DFT results

Mg6TiO8 (Fm-3m) was studied in r2SCAN, where its Frohlich coupling (hole) equals 6.5 and its Frohlich coupling (electron) equals 5.8.